- Bi6CrO12 (R-3): r²SCAN calculated band gap 0.53 eV
- Ca2BiBr (R-3m), +2% [0001] uniaxial strain: HSE06 calculated min. direct gap 1.115 eV, ΔE vs. the undeformed cell 1.136 meV/atom, uniaxial normal stress (compression negative) 0.551 GPa